[r2SCAN meta-GGA] Ti4BeN2 (No. 63): formation energy = -1.28 eV per atom
[r2SCAN meta-GGA] ThPuS4 (P4/mmm): field gradient Vzz (Th) = 3.67 ×10²¹ V/m², field gradient's asymmetry (Th) = 0.59, quadrupole coupling size (Th) = 276 MHz, highest NQR line (Th) = 78.0 MHz, field gradient Vzz (S) = -2.28 ×10²¹ V/m², field gradient's asymmetry (S) = 0.36